{"formula": "LiCrVO4", "sg": "Imma", "xc": "HSE06", "computed E_g^dir [eV]": 2.73}
{"formula": "LiPb2GaBr6", "sg": "R3", "xc": "r2SCAN+rVV10", "computed E_g^dir [eV]": 2.89, "computed band gap with SOC [eV]": 1.84}
{"formula": "GaTi2V2S8", "sg": "#44", "xc": "HSE06", "computed E_g^dir [eV]": 0.95}
{"formula": "TiO", "sg": "P1", "xc": "r2SCAN+U", "computed E_g^dir [eV]": 0.75}
{"formula": "ZnCrO4", "sg": "P21/c", "xc": "HSE06", "computed E_g^dir [eV]": 3.61, "computed band gap with SOC [eV]": 3.58}
{"formula": "TlGdMnS3", "sg": "#63", "xc": "HSE06", "computed E_g^dir [eV]": 2.88, "computed band gap with SOC [eV]": 2.75}
{"formula": "BaZnBe2F8", "sg": "#12", "xc": "HSE06", "computed E_g^dir [eV]": 8.70, "computed band gap with SOC [eV]": 8.50}
{"formula": "MgAl4SiP6", "sg": "#21", "xc": "HSE06", "computed E_g^dir [eV]": 2.24}